First-principles data

- PtCoO2 in R-3m: PET-OMAD-S (machine-learned potential) volume 10.1 Å³/atom
- Zr2BN in Cmcm: r2SCAN volume 12.9 Å³/atom